formula, symmetry, method, result, measured
KH, Fm-3m, r²SCAN shifted to the HSE06 gap, static index of refraction (electronic only) 1.58; high-frequency dielectric constant 2.49; refractive index at 589 nm 1.62; Abbe value 18; direct absorption onset at α = 1 μm⁻¹ 4.50 eV; computed absorption onset energy minus bandgap 0.00 eV, "refractive index 1.453 (at 589 nm, 298 K)"
trigonal divanadium carbide, "P-3m1, #164", r2SCAN, ΔH_f -0.56 eV per atom, V2C (phase not stated): formation enthalpy -147.5 kJ/mol (298 K)